| compound | space group | method | volume per atom [Å^3/atom] |
|---|---|---|---|
| HNp3S6 | Cmc21 | DFT-r2SCAN | 23.1 |